{"compound": "BAl3PSb3", "space_group": "R3m, no. 160", "method": "HSE12s", "cell volume V (hexagonal axes) [Å³]": 595.5, "number of formula units Z": 3}
{"compound": "Ca2Pd3Al", "space_group": "R-3m, no. 166", "method": "MACE-MPA-0 (machine-learned potential)", "unit cell volume (hexagonal axes, 18 atoms) [Å³]": 348.1}
{"compound": "TcO(SO4)·H2O", "space_group": "P-1, no. 2", "method": "r2SCAN meta-GGA", "unit cell volume (20 atoms) [Å³]": 230.4}
{"compound": "Ag2CuAl2", "space_group": "R3m, no. 160", "method": "EAM (force field)", "volume of the conventional unit cell (hexagonal axes) [Å³]": 239.5, "number of formula units Z": 3, "volume per atom [Å³]": 15.97}
{"compound": "Sc4RuIn3", "space_group": "P4/mmm", "method": "r2SCAN meta-GGA", "volume of the conventional unit cell [Å³]": 166.7, "number of formula units Z": 1, "volume per atom [Å³]": 20.84}
{"compound": "UAuSi", "space_group": "P63/mmc, no. 194", "method": "DFT (PBE)", "conventional cell volume (Z = 2) [Å³]": 125.0}
{"compound": "ordered Mg0.5Hg0.25Cd0.25Te", "space_group": "P3m1, no. 156", "method": "mBEEF", "volume of the unit cell (8 atoms) [Å³]": 275.4, "volume per atom [Å³]": 34.42}
{"compound": "PtPdZn2", "space_group": "Cmcm", "method": "DFT (PBEsol)", "cell volume [Å³]": 221.2, "number of atoms in the cell": 16, "volume per atom [Å³]": 13.82}
{"compound": "Hf3RuCd2", "space_group": "P4/mmm, no. 123", "method": "r²SCAN+D3(BJ)", "cell volume V [Å³]": 115.9, "number of atoms in the cell": 6}
{"compound": "K6NbSbSe8", "space_group": "R3, no. 146", "method": "DFT (PBE)", "cell volume (hexagonal axes) [Å³]": 1634, "number of formula units Z": 3}
{"compound": "Ba2CdB6O12", "space_group": "R-3, no. 148", "method": "PET-OMat-S (machine-learned potential)", "unit cell volume (hexagonal axes) [Å³]": 807.4, "number of formula units Z": 3, "volume per atom [Å³]": 12.82}
{"compound": "Ag2GaAlO4", "space_group": "P-3m1, no. 164", "method": "r2SCAN meta-GGA", "unit cell volume [Å³]": 91.92, "number of formula units Z": 1}
{"compound": "Ru4CoPt3Al8", "space_group": "I4/mmm, no. 139", "method": "r2SCAN meta-GGA", "unit-cell volume [Å³]": 424.7, "number of formula units Z": 2}
{"compound": "Cu (copper)", "space_group": "Fm-3m, no. 225", "method": "optB88-vdW", "cell volume [Å³]": 48.78, "number of atoms in the cell": 4, "volume per atom [Å³]": 12.20}
{"compound": "Pd3Al2GaO6", "space_group": "C2/m, no. 12", "method": "MACE-MPA-0 (machine-learned potential)", "volume of the unit cell [Å³]": 268.5, "number of atoms in the cell": 24}
{"compound": "CdAsP", "space_group": "Pna21, no. 33", "method": "HSE06 hybrid DFT", "cell volume (Z = 4) [Å³]": 304.7}
{"compound": "ordered Zr0.5Ti0.5Ge", "space_group": "Cmcm, no. 63", "method": "r2SCAN meta-GGA", "volume of the conventional unit cell (16 atoms) [Å³]": 293.9}
{"compound": "WTaAs3", "space_group": "C2/m, no. 12", "method": "r2SCAN meta-GGA", "unit cell volume [Å³]": 366.9, "number of formula units Z": 4}
{"compound": "In5AlAs2P4", "space_group": "P1", "method": "r2SCAN meta-GGA", "volume of the conventional unit cell [Å³]": 307.4, "number of formula units Z": 1}
{"compound": "CsDySb2Se5", "space_group": "Pnma, no. 62", "method": "r²SCAN+rVV10", "unit cell volume (36 atoms) [Å³]": 1095}
{"compound": "CdSbP", "space_group": "C2, no. 5", "method": "r2SCAN meta-GGA", "conventional cell volume (12 atoms) [Å³]": 323.1, "volume per atom [Å³]": 26.92}
{"compound": "Ca2Cu3", "space_group": "P-3m1, no. 164", "method": "vdW-DF-cx", "unit cell volume [Å³]": 114.9, "number of atoms in the cell": 5}
{"compound": "YbSi", "space_group": "Cmcm, no. 63", "method": "r2SCAN meta-GGA", "cell volume V (8 atoms) [Å³]": 183.2}
{"compound": "Al(IO3)2F", "space_group": "P4bm, no. 100", "method": "r2SCAN meta-GGA", "conventional cell volume [Å³]": 294.2, "number of formula units Z": 2, "volume per atom [Å³]": 14.71}
{"compound": "HfZrMoTiO8", "space_group": "P222, no. 16", "method": "r²SCAN+D3(BJ)", "cell volume V (12 atoms) [Å³]": 126.2}
{"compound": "L12 VPt3", "method": "CHGNet 0.3.0 (machine-learned potential)", "volume of the conventional unit cell [Å³]": 59.98, "number of formula units Z": 1, "volume per atom [Å³]": 15.00}
{"compound": "La4NiC", "space_group": "Cmcm, no. 63", "method": "r2SCAN meta-GGA", "unit cell volume [Å³]": 666.2, "number of formula units Z": 4, "volume per atom [Å³]": 27.76}
{"compound": "Ba2CeAg2S5", "space_group": "C2/m, no. 12", "method": "r²SCAN+rVV10", "unit cell volume [Å³]": 503.6, "number of atoms in the cell": 20}
{"compound": "MoCoRh5Ga", "space_group": "Pmmm, no. 47", "method": "r2SCAN meta-GGA", "unit-cell volume (8 atoms) [Å³]": 107.6}
{"compound": "GeS2", "space_group": "I41/a", "method": "HSE06 hybrid DFT", "cell volume V [Å³]": 2218, "number of formula units Z": 16}
{"compound": "LiAgCl2", "space_group": "Pmn21, no. 31", "method": "r2SCAN meta-GGA", "volume of the conventional unit cell (Z = 2) [Å³]": 185.8}
{"compound": "HfZr5N3", "space_group": "Cmmm, no. 65", "method": "r2SCAN meta-GGA", "unit cell volume [Å³]": 576.4, "number of formula units Z": 4}